Calculated properties

AuPdY2 (#11) by r²SCAN => ρ × λ (worst axis) 26.0 ×10⁻¹⁶ Ω m²
Co11Tb3B4 (#191) by r²SCAN (remark: 4f moments left out) => fractional change in magnetic moment per fractional change in volume 1.28, bulk modulus of elasticity 181 GPa
In2Rb2Sb2O (#12) by r²SCAN+rVV10 shifted to the HSE06 gap => calculated absorption onset energy minus bandgap 0.32 eV, lowest photon energy with direct absorption coefficient α_dir ≥ 10 μm⁻¹ 2.16 eV, coefficient of direct absorption for 589 nm light 7.3 per μm, ideal PCE at 0.5 μm absorber thickness (direct transitions only) 25.5 %
GaScO3 (#12) by HSEsol => calculated smallest direct band-gap energy Eg,dir 5.37 eV, ρ 4.69 g cm⁻³, E_hull (compound itself excluded from the hull) 2 meV per atom
HgCd2Te3 (Cc), (101) surface, ending in HgCd2Te3 over HgCd2Te3, from the bulk band edges by HSE => conduction band minimum below the vacuum level 4.56 eV
La6BO6N3 (Cmcm) by r²SCAN + SOC (remark: The undoped crystal's own electrons and holes change the coefficient by 10 μV/K or more up to 10¹⁸ per cm³ at 900 K, and the second set's often at heavier doping and lower temperature too. Those values hang on the gap, and on giving electrons and holes the same relaxation time. r2SCAN usually makes a gap too narrow. HSE06 gives these bands a gap of 2.02 eV) => intrinsic a-axis conductivity per unit relaxation time (σa/τ) at T = 900 K 0.0034 ×10¹⁸ per Ω m s, intrinsic σ/τ along b at 900 K 0.00014 ×10¹⁸ per Ω m s, relaxation-time-normalized electrical conductivity of the undoped crystal parallel to the c axis at 900 K 0.0022 ×10¹⁸ per Ω m s
ZnBe2BaB2O6F2 (#147) by PBE0 => calculated lowest direct bandgap 8.145 eV
PtYSi2 (#63) by r²SCAN => formation energy from the elements -1.06 eV/atom